LiAgScAlSe4 (Aem2) by HSE06 → energy relative to the ordered I-4 structure 56.97 meV/atom